DFT results

formula  space group  functional  result
SrAg<sub>2</sub>BiF<sub>8</sub>  P-1  DFT-r2SCAN  volume 15.1 Å³ per atom
Cd4SSeTe2  #156  DFT-PBEsol  lowest optical phonon at the zone centre (negative if imaginary) 23.17 cm⁻¹; mean lattice thermal conductivity at 300 K 3.248 W/(m K); lattice thermal conductivity across the c axis at 300 K 3.452 W/(m K); lattice thermal conductivity along the c axis at 300 K 2.841 W/(m K); mean lattice thermal conductivity at 300 K with a single isotope of each element 3.292 W/(m K)